First-principles data

Within r²SCAN, cubic cesium calcium chloride is found to have a unit-cell volume (Z = 1) of 158.2 Å³.
Within PET-MAD-S 1.6 (machine-learned potential), anti-Ruddlesden–Popper Ca$_{4}$Bi$_{2}$O is found to have a unit cell volume of 368.6 Å³, a number of atoms in the cell of 14 and a volume per atom of 26.33 Å³.
Within PBEsol, TiSi$_{3}$C$_{4}$ [P3m1] is found to have a unit cell volume of 87.78 Å³ and a number of formula units Z of 1.
delafossite CuAlO2 [R-3m] was studied in PET-MAD-S 1.6 (machine-learned potential), where its cell volume V (hexagonal axes, Z = 3) equals 119.1 Å³.
Within PET-OMat-S (machine-learned potential), Ga$_{3}$AlBSb$_{5}$ [R3m] is found to have a unit cell volume (hexagonal axes) of 830.4 Å³ and a number of atoms in the cell of 30.
Within LDA, Cr$_{2}$AlB [P6$_{3}$/mmc] is found to have a volume of the unit cell of 86.45 Å³, a number of formula units Z of 2 and a volume per atom of 10.81 Å³.
Ti$_{2}$TaNbB$_{8}$ [Pmmm] was studied in PBEsol, where its volume of the conventional unit cell (12 atoms) equals 104.6 Å³.
CuZn$_{2}$BS$_{4}$ [I$\bar{4}$] was studied in r²SCAN, where its volume of the conventional unit cell (Z = 2) equals 266.9 Å³.
Within r²SCAN+rVV10, C$_{13}$H$_{14}$N$_{2}$O$_{4}$ [P$\bar{1}$] is found to have a cell volume V (66 atoms) of 614.5 Å³ and a volume per atom of 9.310 Å³.
Within r²SCAN+rVV10, SnPbO$_{2}$ [P4mm] is found to have a unit cell volume of 73.27 Å³, a number of atoms in the cell of 4 and a volume per atom of 18.32 Å³.
Within r²SCAN+rVV10, NaZnAs [P4/nmm] is found to have a volume of the unit cell (6 atoms) of 119.2 Å³ and a volume per atom of 19.87 Å³.
Within rSCAN, In$_{2}$Al$_{2}$PAs$_{3}$ [Cmm2] is found to have a volume of the conventional unit cell of 396.3 Å³ and a number of formula units Z of 2.